First-principles data

| Compound | Symmetry | System | Functional | Remark | Result |
|---|---|---|---|---|---|
| orthorhombic Bi8AuAg | #21 | - | MS2 | doubtful: it includes the strain energy of another functional's geometry | enthalpy of formation 0.05 eV atom⁻¹ |
| melt-quenched amorphous 86.9In2O3·13.1SiO2 | - | - | r2SCAN+rVV10 | a learned potential made the glass; this method failed its lab check; its conductivities tend to be low | Allen-Feldman thermal conductivity at 300 K 0.743 W/m·K; thermal diffusivity κ/(ρc) at 300 K 0.305 mm²/s |
| triclinic C10H10N2S6 | #2 | - | r2SCAN+rVV10 shifted to the HSE06 gap | - | refractive index in the long-wavelength limit 2.43; electronic part of the relative permittivity (εel) 5.92; refractive index at a wavelength of 589 nm 2.23; Δn (long-wavelength limit) 1.180; birefringence at 589 nm 0.706; direct optical absorption onset E_onset at 1 μm⁻¹ 1.34 eV |
| rhombohedral CuK2Rb3P2 | #166 | - | PET-OMat-S (machine-learned potential) | - | enthalpy of formation -0.25 eV atom⁻¹ |
| In5As2P2Sb | P1 | P1 order with 44% unlike pairs | r2SCAN | - | configurational energy relative to the ordered P1 structure containing 67% unlike pairs 2.248 meV per atom |
| Be4ZrTi | Immm | +1% biaxial strain in the (001) plane | HSE06 | - | DOS within ~0.2 eV of EF 0.385 states/eV per atom; energy difference ΔE with respect to the unstrained lattice 2.330 meV per atom; half-trace of the in-plane stress tensor (compression negative) 2.940 GPa |
| triclinic NaBi3O10As2 | #1 | - | r2SCAN+SOC | - | valence-band spin splitting 10 meV; valence-band spin-splitting constant 0.07 eV Å; SOC-induced conduction-band spin splitting 84 meV; k-linear conduction-band spin-splitting coefficient 0.54 eV Å |
| tetragonal ZnCu2Pd5Y2 | #127 | - | r2SCAN | - | ħω_p 3.34 eV; RMS Fermi velocity 4.39 ×10⁵ m/s; bulk resistivity × electron mean free path 21.4 ×10⁻¹⁶ Ω m²; lowest Drude plasma frequency 2.67 eV; largest principal plasma frequency 4.38 eV; ρ0λ along the best axis 13.7 ×10⁻¹⁶ Ω m² |
| monoclinic AlGaFr2Se4 | #5 | - | r2SCAN+rVV10 shifted to the HSE06 gap | - | refractive index in the long-wavelength limit 2.09; electronic part of the relative permittivity (εel) 4.36; refractive index at a wavelength of 589 nm 2.17; Δn (long-wavelength limit) 0.106; birefringence at 589 nm 0.117; reciprocal dispersive power 18 |
| tetragonal RuCuO4 | #88 | - | r2SCAN+U+rVV10 | - | lightness in the CIE L*a*b* color space 68; a* value -4; CIELAB b* 11; colour coordinate C* (CIELAB) 11 |
| tetragonal CuPd4 | #139 | - | r2SCAN | - | saturation magnetic polarisation Js 0.18 T; spin polarization P at the Fermi energy -63 % |
| trigonal TcNiAcO6 | #149 | - | r2SCAN+U | - | O quadrupolar coupling constant CQ (absolute value) 1.80 MHz; highest pure quadrupole resonance frequency of oxygen 0.526 MHz |
| TlPuVCl6 | P-31c | - | r2SCAN+U+rVV10 shifted to the HSE06 gap | - | ordinary index no at 589 nm (E ⊥ c) 1.86; index of refraction for c-polarized light (589 nm) 1.80 |
| tetragonal CuSrSeF | #129 | +1% uniaxial strain along [110] | HSE06 | without LO-TO splitting | highest-frequency Γ mode without LO–TO splitting 299 1/cm |
| orthorhombic Zn5Ir6Ge | #65 | - | r2SCAN | - | ⟨q_Bader⟩(Ir) -0.66 e; ⟨q_Bader⟩(Zn) 0.63 e; ⟨q_Bader⟩(Ge) 0.77 e |
| cubic Pa6CBr15 | #229 | - | r2SCAN+rVV10 | - | C local moment -0.04 Bohr magnetons |